1. sodium manganese chloride Na6Mn2Cl11 (space group P-1, triclinic): r2SCAN+U unit cell volume 454.1 Å³, number of atoms in the cell 19
2. intermetallic Ti2Ru3IrAl2 (space group P4/mmm, tetragonal): optB88-vdW conventional cell volume (8 atoms) 113.8 Å³
3. TaWSi4 (space group P4/mmm): r2SCAN meta-GGA unit cell volume 83.55 Å³, number of atoms in the cell 6
4. barium nickel arsenide BaNi9As5 (space group P6_3/mmc, hexagonal): r2SCAN meta-GGA volume of the unit cell (Z = 2) 435.6 Å³, volume per atom 14.52 Å³